DFT results

crystal; space group; functional; magnetic moment per atom [μ_B/atom]
TaV14Mo; Cmmm, No. 65; r2SCAN; 0.00
Zr2AlB2; P-6m2, No. 187; r2SCAN; 0.00
EuHg2In; Fm-3m, No. 225; r2SCAN; 0.00
TiBe3; R-3m, No. 166; r2SCAN; 0.23
Sn(OH)F; P212121, No. 19; r2SCAN+rVV10; 0.00
Fe5CoGa2; P-4m2, No. 115; r2SCAN; 1.77
TlBrCl; Fmm2, No. 42; r2SCAN+rVV10; 0.00
Y2MgPdO5; Pna21, No. 33; r2SCAN; 0.00
Ba3SnS5; P4/ncc; r2SCAN; 0.00
VW2Se4S2; P3m1, No. 156; r2SCAN+rVV10; 0.11
LiTiCl4; P2/m, No. 10; r2SCAN+U+rVV10; 0.00
Gd2MgSiO6; P21/c, No. 14; r2SCAN; 0.00